| Crystal | Symmetry | System | Method | Result | measured |
|---|---|---|---|---|---|
| lanthanum silver oxysulfide (LaAgOS) | #129 | element: Ag | r2SCAN, harmonic | ratio of the frequencies just above and just below the lowest phonon gap in r2SCAN (1 for a gapless spectrum) 1.05; r2SCAN zero-point vibrational energy 36.0 meV/atom; vibrational contribution to the entropy at 298 K using the r²SCAN functional 136.0 J/(mol K); Ag phonon band center from r2SCAN 76 cm^-1; mean force constant of Ag (r2SCAN) 47 N/m; 1D u_rms(Ag) at 0 K (r2SCAN) 0.052 Å | - |
| tungsten monophosphide (WP) | #187 | - | r2SCAN, harmonic | ratio of the frequencies just above and just below the lowest phonon gap in r2SCAN (1 for a gapless spectrum) 1.58; r2SCAN zero-point vibrational energy 50.0 meV/atom; vibrational contribution to the entropy at 298 K using the r²SCAN functional 47.6 J/(mol K) | - |
| CoTa2B2 | #127 | - | r2SCAN, harmonic | ratio of the frequencies just above and just below the lowest phonon gap in r2SCAN (1 for a gapless spectrum) 1.77; r2SCAN zero-point vibrational energy 63.0 meV/atom; vibrational contribution to the entropy at 298 K using the r²SCAN functional 105.0 J/(mol K) | - |
| strontium digermanide (SrGe2) | #141 | - | r2SCAN, harmonic | ratio of the frequencies just above and just below the lowest phonon gap in r2SCAN (1 for a gapless spectrum) 1.16; r2SCAN zero-point vibrational energy 22.1 meV/atom; vibrational contribution to the entropy at 298 K using the r²SCAN functional 125.4 J/(mol K) | - |
| La2Rh6P | Fm-3m | - | r2SCAN, harmonic | ratio of the frequencies just above and just below the lowest phonon gap in r2SCAN (1 for a gapless spectrum) 1.87; r2SCAN zero-point vibrational energy 28.3 meV/atom; vibrational contribution to the entropy at 298 K using the r²SCAN functional 333.0 J/(mol K) | - |
| pyrope garnet Al2Mg3Si3O12 | - | - | r2SCAN, harmonic | ratio of the frequencies just above and just below the lowest phonon gap in r2SCAN (1 for a gapless spectrum) 1.21; r2SCAN zero-point vibrational energy 90.0 meV/atom; vibrational contribution to the entropy at 298 K using the r²SCAN functional 268 J/(mol K) | standard entropy = 266 J/(mol K) (pyrope, 298.15 K) |
| Nb2Zr2C3As | #194 | - | r2SCAN, harmonic | ratio of the frequencies just above and just below the lowest phonon gap in r2SCAN (1 for a gapless spectrum) 1.51; r2SCAN zero-point vibrational energy 59.3 meV/atom; vibrational contribution to the entropy at 298 K using the r²SCAN functional 164.0 J/(mol K) | - |
| CdAg2GeSe4 | #82 | - | r2SCAN+rVV10, harmonic | ratio of the frequencies just above and just below the lowest phonon gap in r2SCAN (1 for a gapless spectrum) 1.24; r2SCAN zero-point vibrational energy 24.0 meV/atom; vibrational contribution to the entropy at 298 K using the r²SCAN functional 350.4 J/(mol K) | - |
| Zr2YN3 | #164 | - | r2SCAN, harmonic | ratio of the frequencies just above and just below the lowest phonon gap in r2SCAN (1 for a gapless spectrum) 1.57; r2SCAN zero-point vibrational energy 60.2 meV/atom; vibrational contribution to the entropy at 298 K using the r²SCAN functional 116.4 J/(mol K) | - |
| orthorhombic bismuth metasilicate (Bi2SiO5) | #36 | - | r2SCAN+rVV10, harmonic | ratio of the frequencies just above and just below the lowest phonon gap in r2SCAN (1 for a gapless spectrum) 1.28; r2SCAN zero-point vibrational energy 68.7 meV/atom; vibrational contribution to the entropy at 298 K using the r²SCAN functional 181.6 J/(mol K) | - |
| PtPd4Li5 | #187 | - | r2SCAN, harmonic | ratio of the frequencies just above and just below the lowest phonon gap in r2SCAN (1 for a gapless spectrum) 1; r2SCAN zero-point vibrational energy 43.3 meV/atom; vibrational contribution to the entropy at 298 K using the r²SCAN functional 281 J/(mol K) | - |
| HfSrP2 | #166 | - | r2SCAN, harmonic | ratio of the frequencies just above and just below the lowest phonon gap in r2SCAN (1 for a gapless spectrum) 1.13; r2SCAN zero-point vibrational energy 35.0 meV/atom; vibrational contribution to the entropy at 298 K using the r²SCAN functional 125.2 J/(mol K) | - |
| KZn4P3 | R-3m | - | r2SCAN, harmonic | ratio of the frequencies just above and just below the lowest phonon gap in r2SCAN (1 for a gapless spectrum) 1; r2SCAN zero-point vibrational energy 32.5 meV/atom; vibrational contribution to the entropy at 298 K using the r²SCAN functional 281.6 J/(mol K) | - |
| Be4PtPd | #22 | element: Be | r2SCAN, harmonic | ratio of the frequencies just above and just below the lowest phonon gap in r2SCAN (1 for a gapless spectrum) 1; r2SCAN zero-point vibrational energy 61.8 meV/atom; vibrational contribution to the entropy at 298 K using the r²SCAN functional 120.6 J/(mol K); Be phonon band center from r2SCAN 427 cm^-1; mean force constant of Be (r2SCAN) 102 N/m; 1D u_rms(Be) at 0 K (r2SCAN) 0.0693 Å | - |
| CuAu-ordered copper aluminum selenide (CuAlSe2) | - | - | r2SCAN, harmonic | ratio of the frequencies just above and just below the lowest phonon gap in r2SCAN (1 for a gapless spectrum) 1.48; r2SCAN zero-point vibrational energy 34.7 meV/atom; vibrational contribution to the entropy at 298 K using the r²SCAN functional 132.8 J/(mol K) | - |
| Al2Tl2Cd2Ti9C5 | #160 | - | r2SCAN+rVV10, harmonic | ratio of the frequencies just above and just below the lowest phonon gap in r2SCAN (1 for a gapless spectrum) 1.36; r2SCAN zero-point vibrational energy 58.6 meV/atom; vibrational contribution to the entropy at 298 K using the r²SCAN functional 460 J/(mol K) | - |
| Zn3BeS4 | I-42m | - | r2SCAN, harmonic | ratio of the frequencies just above and just below the lowest phonon gap in r2SCAN (1 for a gapless spectrum) 1.25; r2SCAN zero-point vibrational energy 48.0 meV/atom; vibrational contribution to the entropy at 298 K using the r²SCAN functional 204.0 J/(mol K) | - |
| Pd7Ca5O12 | #51 | - | r2SCAN, harmonic | ratio of the frequencies just above and just below the lowest phonon gap in r2SCAN (1 for a gapless spectrum) 1; r2SCAN zero-point vibrational energy 58.2 meV/atom; vibrational contribution to the entropy at 298 K using the r²SCAN functional 502 J/(mol K) | - |
| Mg2Rb2S3 | #12 | - | r2SCAN, harmonic | ratio of the frequencies just above and just below the lowest phonon gap in r2SCAN (1 for a gapless spectrum) 1.1; r2SCAN zero-point vibrational energy 33.9 meV/atom; vibrational contribution to the entropy at 298 K using the r²SCAN functional 245.0 J/(mol K) | - |
| Nb8Zr | #139 | - | r2SCAN, harmonic | ratio of the frequencies just above and just below the lowest phonon gap in r2SCAN (1 for a gapless spectrum) 1; r2SCAN zero-point vibrational energy 25.7 meV/atom; vibrational contribution to the entropy at 298 K using the r²SCAN functional 333.9 J/(mol K) | - |
| dysprosium sesquioxide (Dy2O3) | #60 | - | r2SCAN, harmonic | ratio of the frequencies just above and just below the lowest phonon gap in r2SCAN (1 for a gapless spectrum) 1; r2SCAN zero-point vibrational energy 54.8 meV/atom; vibrational contribution to the entropy at 298 K using the r²SCAN functional 117.0 J/(mol K) | Dy2O3 (C-type, Ia-3): standard entropy = 149.8 J/(mol K) (298.15 K) |
| holmium digallide (HoGa2) | #191 | - | r2SCAN, harmonic | ratio of the frequencies just above and just below the lowest phonon gap in r2SCAN (1 for a gapless spectrum) 1; r2SCAN zero-point vibrational energy 25.6 meV/atom; vibrational contribution to the entropy at 298 K using the r²SCAN functional 117.9 J/(mol K) | - |
| EuIr4In2Ge4 | I-42m | - | r2SCAN, harmonic | ratio of the frequencies just above and just below the lowest phonon gap in r2SCAN (1 for a gapless spectrum) 1.06; r2SCAN zero-point vibrational energy 27.6 meV/atom; vibrational contribution to the entropy at 298 K using the r²SCAN functional 405 J/(mol K) | - |
| MnCd6O8 | #225 | - | r2SCAN, harmonic | ratio of the frequencies just above and just below the lowest phonon gap in r2SCAN (1 for a gapless spectrum) 1; r2SCAN zero-point vibrational energy 50.9 meV/atom; vibrational contribution to the entropy at 298 K using the r²SCAN functional 374 J/(mol K) | - |
| NiNdSi3 | #65 | - | r2SCAN, harmonic | ratio of the frequencies just above and just below the lowest phonon gap in r2SCAN (1 for a gapless spectrum) 1.02; r2SCAN zero-point vibrational energy 43.6 meV/atom; vibrational contribution to the entropy at 298 K using the r²SCAN functional 131.5 J/(mol K) | - |
| SnGa2MgN4 | #31 | - | r2SCAN, harmonic | ratio of the frequencies just above and just below the lowest phonon gap in r2SCAN (1 for a gapless spectrum) 1.07; r2SCAN zero-point vibrational energy 75.3 meV/atom; vibrational contribution to the entropy at 298 K using the r²SCAN functional 133.6 J/(mol K) | - |
| Ti2ScN3 | #71 | - | r2SCAN, harmonic | ratio of the frequencies just above and just below the lowest phonon gap in r2SCAN (1 for a gapless spectrum) 1.07; r2SCAN zero-point vibrational energy 73.1 meV/atom; vibrational contribution to the entropy at 298 K using the r²SCAN functional 88.8 J/(mol K) | - |
| TlPbZrTaO6 | Aem2 | element: Zr | r2SCAN, harmonic | ratio of the frequencies just above and just below the lowest phonon gap in r2SCAN (1 for a gapless spectrum) 1.03; r2SCAN zero-point vibrational energy 51.6 meV/atom; vibrational contribution to the entropy at 298 K using the r²SCAN functional 278 J/(mol K); Zr phonon band center from r2SCAN 213 cm^-1; mean force constant of Zr (r2SCAN) 294 N/m; 1D u_rms(Zr) at 0 K (r2SCAN) 0.0331 Å | - |
| MgB2O4 | C2/c | - | r2SCAN, harmonic | ratio of the frequencies just above and just below the lowest phonon gap in r2SCAN (1 for a gapless spectrum) 1; r2SCAN zero-point vibrational energy 116.3 meV/atom; vibrational contribution to the entropy at 298 K using the r²SCAN functional 63.7 J/(mol K) | - |
| BeHf2GeTe | #187 | element: Ge | r2SCAN+rVV10, harmonic | ratio of the frequencies just above and just below the lowest phonon gap in r2SCAN (1 for a gapless spectrum) 1.07; r2SCAN zero-point vibrational energy 42.5 meV/atom; vibrational contribution to the entropy at 298 K using the r²SCAN functional 152.5 J/(mol K); Ge phonon band center from r2SCAN 216 cm^-1; mean force constant of Ge (r2SCAN) 238 N/m; 1D u_rms(Ge) at 0 K (r2SCAN) 0.0359 Å | - |
| Li2Y2MgHfZr3N8 | P3m1 | - | r2SCAN, harmonic | ratio of the frequencies just above and just below the lowest phonon gap in r2SCAN (1 for a gapless spectrum) 1; r2SCAN zero-point vibrational energy 66.8 meV/atom; vibrational contribution to the entropy at 298 K using the r²SCAN functional 299 J/(mol K) | - |
| Rh2HgS4 | #227 | - | r2SCAN, harmonic | ratio of the frequencies just above and just below the lowest phonon gap in r2SCAN (1 for a gapless spectrum) 1.07; r2SCAN zero-point vibrational energy 44.6 meV/atom; vibrational contribution to the entropy at 298 K using the r²SCAN functional 189.7 J/(mol K) | - |